Within PBE, cubic ordered Si$_{0.375}$Ge$_{0.625}$ in P-43m, cubic is found to have a unit cell volume (8 atoms) of 180.8 Å³.
tetragonal ordered LiZnAs$_{0.5}$P$_{0.5}$ in P-4m2, tetragonal was studied in PBEsol, where its cell volume (6 atoms) equals 96.42 Å³.
Within r2SCAN, high-pressure clinoenstatite (magnesium metasilicate) is found to have a volume of the unit cell of 403.6 Å³, a number of formula units Z of 8 and a volume per atom of 10.09 Å³.
Within PBEsol, SnPbGe2 in Pmc21 is found to have a conventional cell volume of 239.8 Å³, a number of formula units Z of 2 and a volume per atom of 29.98 Å³.
Within r²SCAN+U, monoclinic Li$_5$Ni$_5$Sn$_2$O$_{12}$ in C2, monoclinic is found to have a volume of the conventional unit cell (Z = 2) of 446.9 Å³ and a volume per atom of 9.310 Å³.
Within MACE-MPA-0+D3(BJ) (machine-learned potential), Zn2SeTe in Cm is found to have a unit cell volume (16 atoms) of 407.9 Å³ and a volume per atom of 25.50 Å³.
monoclinic SrCd$_3$O$_4$ in P2/c, monoclinic was studied in HSE06, where its cell volume V equals 222.6 Å³ and its number of atoms in the cell equals 16.
Within GFN1-xTB (tight binding), orthorhombic Ni$_5$PdSi$_3$ in Amm2, orthorhombic is found to have a conventional cell volume of 237.3 Å³, a number of atoms in the cell of 18 and a volume per atom of 13.19 Å³.
orthorhombic Sb$_2$SeO$_6$ in Ccce, orthorhombic was studied in PBEsol, where its volume of the conventional unit cell (Z = 4) equals 467.7 Å³ and its volume per atom equals 12.99 Å³.
orthorhombic TaIrSe$_4$ in Pmn2$_1$, orthorhombic was studied in r²SCAN+rVV10, where its cell volume V (24 atoms) equals 526.3 Å³.
Within r2SCAN, orthorhombic Na$_4$LiAu$_3$O$_4$ in Pmn2$_1$, orthorhombic is found to have a unit cell volume of 393.8 Å³ and a number of formula units Z of 2.
rhombohedral GeSi$_8$C in R3m, rhombohedral was studied in PBEsol, where its unit-cell volume (hexagonal axes) equals 548.9 Å³ and its number of atoms in the cell equals 30.